orthorhombic La4AlSbN (Cmcm)
functional: r²SCAN+rVV10
antimony 5s occupation number per atom: 1.5
Sb 5s-band center vs. E_F (occupied states): -9.32 eV
antimony 5p occupation number per atom: 3.7
Sb 5p-band center vs. E_F (occupied states): -2.59 eV
nitrogen 2p occupation number per atom: 3.9
N 2p-band center vs. E_F (occupied states): -3.15 eV

dittmarite-type KMnPO4·H2O
functional: r²SCAN+U
phosphorus 3p occupation number per atom: 1.1
occupied P 3p band centre relative to the VBM: -5.74 eV
oxygen 2p occupation number per atom: 5.1
occupied O 2p band centre relative to the VBM: -3.91 eV

AgAuF3 (Pmmn)
functional: r2SCAN
silver 4d occupation number per atom: 9.9
occupied Ag 4d band centre relative to the VBM: -2.03 eV
gold 5d occupation number per atom: 9.1
occupied Au 5d band centre relative to the VBM: -3.44 eV
fluorine 2p occupation number per atom: 5.6
occupied F 2p band centre relative to the VBM: -4.67 eV

hexagonal Mg3RhIr2Sn3 (P-62m)
functional: r2SCAN
tin 5p occupation number per atom: 3.0
Sn 5p-band center vs. E_F (occupied states): -3.64 eV

Rb2ZnCoF6 (Fm-3m)
functional: r²SCAN+U
rubidium 4p occupation number per atom: 6.0
occupied Rb 4p band centre relative to the VBM: -8.42 eV
zinc 3d occupation number per atom: 10
occupied Zn 3d band centre relative to the VBM: -4.10 eV
cobalt 3d occupation number per atom: 7.1
occupied Co 3d band centre relative to the VBM: -2.11 eV

triclinic NaUO2(AsO4) (P-1)
functional: r2SCAN
uranium 6d occupation number per atom: 1.7
occupied U 6d band centre relative to the VBM: -3.20 eV
uranium 5f occupation number per atom: 2.6
occupied U 5f band centre relative to the VBM: -1.68 eV
arsenic 4s occupation number per atom: 0.6
occupied As 4s band centre relative to the VBM: -8.21 eV

orthorhombic BiReO4 (Cmcm)
functional: r2SCAN
oxygen 2p occupation number per atom: 4.8
O 2p-band center vs. E_F (occupied states): -5.65 eV

rhombohedral Na3Tl(NO3)4 (R32)
functional: r2SCAN
oxygen 2p occupation number per atom: 4.5
occupied O 2p band centre relative to the VBM: -3.29 eV

monoclinic RbZnPS4 (P21/m)
functional: r²SCAN+rVV10
rubidium 4p occupation number per atom: 6.0
occupied Rb 4p band centre relative to the VBM: -10.65 eV
zinc 3d occupation number per atom: 10
occupied Zn 3d band centre relative to the VBM: -6.43 eV
phosphorus 3p occupation number per atom: 2.8
sulfur 3p occupation number per atom: 4.8

monoclinic TlThSe2Cl (P21/m)
functional: r²SCAN+rVV10
thallium 6s occupation number per atom: 1.9
occupied Tl 6s band centre relative to the VBM: -3.76 eV
thallium 6p occupation number per atom: 0.8
thorium 6d occupation number per atom: 2.2
thorium 5f occupation number per atom: 0.6
occupied Th 5f band centre relative to the VBM: -1.26 eV

monoclinic C2H4LiN5O6 (C2/c)
functional: r²SCAN+rVV10
hydrogen 1s occupation number per atom: 0.4
occupied H 1s band centre relative to the VBM: -5.87 eV

monoclinic Y2RuSi (P21/m)
functional: r2SCAN
yttrium 4d occupation number per atom: 2.0
Y 4d-band center vs. E_F (occupied states): -2.02 eV
ruthenium 4d occupation number per atom: 7.6
Ru 4d-band center vs. E_F (occupied states): -2.17 eV
silicon 3p occupation number per atom: 3.0
Si 3p-band center vs. E_F (occupied states): -2.79 eV

hexagonal LaCo3Si2 (P6/mmm)
functional: r2SCAN
silicon 3p occupation number per atom: 2.9
Si 3p-band center vs. E_F (occupied states): -3.96 eV

Zr2SbSe2 (R-3m)
functional: r²SCAN+rVV10
zirconium 4d occupation number per atom: 2.9
antimony 5s occupation number per atom: 1.5
Sb 5s-band center vs. E_F (occupied states): -10.49 eV
antimony 5p occupation number per atom: 3.8
Sb 5p-band center vs. E_F (occupied states): -3.69 eV
selenium 4p occupation number per atom: 4.5

triclinic Li2CaRuCl8 (P-1)
functional: r²SCAN+rVV10
ruthenium 4d occupation number per atom: 6.3
occupied Ru 4d band centre relative to the VBM: -3.25 eV
chlorine 3p occupation number per atom: 5.5
occupied Cl 3p band centre relative to the VBM: -2.39 eV

cubic NiAlAs (F-43m)
functional: r2SCAN
nickel 3d occupation number per atom: 8.9
Ni 3d-band center vs. E_F (occupied states): -3.10 eV
aluminum 3p occupation number per atom: 1.9
arsenic 4s occupation number per atom: 1.5
As 4s-band center vs. E_F (occupied states): -12.44 eV
arsenic 4p occupation number per atom: 3.7

monoclinic AcBeZrN3 (P21/m)
functional: r2SCAN
nitrogen 2p occupation number per atom: 4.1
occupied N 2p band centre relative to the VBM: -2.18 eV

monoclinic BaPdPtBi2 (P21/m)
functional: r²SCAN+rVV10
barium 5p occupation number per atom: 6.0
Ba 5p-band center vs. E_F (occupied states): -13.72 eV
palladium 4d occupation number per atom: 9.4
Pd 4d-band center vs. E_F (occupied states): -3.03 eV
platinum 5d occupation number per atom: 9.2
Pt 5d-band center vs. E_F (occupied states): -3.08 eV

orthorhombic HfTi4N6 (Cmcm)
functional: r2SCAN
hafnium 5d occupation number per atom: 2.0
Hf 5d-band center vs. E_F (occupied states): -4.80 eV
titanium 3d occupation number per atom: 2.3
Ti 3d-band center vs. E_F (occupied states): -4.32 eV
nitrogen 2p occupation number per atom: 4.2
N 2p-band center vs. E_F (occupied states): -4.63 eV

triclinic SrBi2B4O10 (P-1)
functional: r2SCAN
bismuth 6s occupation number per atom: 1.8
occupied Bi 6s band centre relative to the VBM: -7.87 eV
bismuth 6p occupation number per atom: 1.3
occupied Bi 6p band centre relative to the VBM: -3.39 eV
boron 2p occupation number per atom: 1.1
occupied B 2p band centre relative to the VBM: -5.20 eV

rhombohedral Ag3WO3F3 (R3)
functional: r2SCAN
silver 4d occupation number per atom: 9.9
occupied Ag 4d band centre relative to the VBM: -1.36 eV
tungsten 5d occupation number per atom: 3.1
occupied W 5d band centre relative to the VBM: -5.17 eV
oxygen 2p occupation number per atom: 4.8
occupied O 2p band centre relative to the VBM: -3.45 eV

monoclinic C16H12Cl4N2 (P21/c)
functional: r²SCAN+rVV10
chlorine 3p occupation number per atom: 5.1
occupied Cl 3p band centre relative to the VBM: -3.24 eV

monoclinic Na3PdCr2Se6 (C2/m)
functional: r2SCAN
palladium 4d occupation number per atom: 8.8
occupied Pd 4d band centre relative to the VBM: -3.57 eV
chromium 3d occupation number per atom: 4.7
occupied Cr 3d band centre relative to the VBM: -2.58 eV
selenium 4p occupation number per atom: 4.8
occupied Se 4p band centre relative to the VBM: -3.14 eV

tetragonal TiNbMoRh (P4mm)
functional: r2SCAN
titanium 3d occupation number per atom: 2.7
Ti 3d-band center vs. E_F (occupied states): -2.05 eV
niobium 4d occupation number per atom: 4.1
Nb 4d-band center vs. E_F (occupied states): -2.70 eV
molybdenum 4d occupation number per atom: 5.4
Mo 4d-band center vs. E_F (occupied states): -2.09 eV

orthorhombic CsUTiTe5 (Pmma)
functional: r²SCAN+rVV10
cesium 5p occupation number per atom: 6.0
Cs 5p-band center vs. E_F (occupied states): -8.83 eV
uranium 6d occupation number per atom: 2.6
uranium 5f occupation number per atom: 3.0
U 5f-band center vs. E_F (occupied states): -0.71 eV
titanium 3d occupation number per atom: 2.8

monoclinic Ca2Zn2Al3 (C2/m)
functional: r2SCAN
zinc 3d occupation number per atom: 9.9
Zn 3d-band center vs. E_F (occupied states): -7.49 eV
aluminum 3p occupation number per atom: 3.0
Al 3p-band center vs. E_F (occupied states): -2.62 eV

triclinic BaTi6O12 (P-1)
functional: r²SCAN+U
barium 5p occupation number per atom: 5.9
occupied Ba 5p band centre relative to the VBM: -13.62 eV
titanium 3d occupation number per atom: 1.9
occupied Ti 3d band centre relative to the VBM: -5.22 eV
oxygen 2p occupation number per atom: 5.0
occupied O 2p band centre relative to the VBM: -4.96 eV

Bi6MgO4(PO4)4 (P-1)
functional: r2SCAN
bismuth 6s occupation number per atom: 1.8
occupied Bi 6s band centre relative to the VBM: -7.86 eV
bismuth 6p occupation number per atom: 1.3
occupied Bi 6p band centre relative to the VBM: -3.65 eV
phosphorus 3p occupation number per atom: 1.0
occupied P 3p band centre relative to the VBM: -5.09 eV

tetragonal Y2Ir4AlSi3 (P-4m2)
functional: r2SCAN
silicon 3p occupation number per atom: 2.8
Si 3p-band center vs. E_F (occupied states): -4.36 eV

orthorhombic Sc3RhIn2GaGe2 (Amm2)
functional: r2SCAN
scandium 3d occupation number per atom: 1.8
Sc 3d-band center vs. E_F (occupied states): -2.26 eV
rhodium 4d occupation number per atom: 8.4
Rh 4d-band center vs. E_F (occupied states): -3.01 eV
indium 5s occupation number per atom: 1.0
In 5s-band center vs. E_F (occupied states): -6.87 eV

Hf3PtAl3Si2 (P-62m)
functional: r2SCAN
hafnium 5d occupation number per atom: 3.2
Hf 5d-band center vs. E_F (occupied states): -2.79 eV
platinum 5d occupation number per atom: 8.9
Pt 5d-band center vs. E_F (occupied states): -5.05 eV
aluminum 3p occupation number per atom: 2.2
Al 3p-band center vs. E_F (occupied states): -4.42 eV

Ba3YIr2O9 (P63/mmc)
functional: r2SCAN
oxygen 2p occupation number per atom: 5.0
O 2p-band center vs. E_F (occupied states): -3.56 eV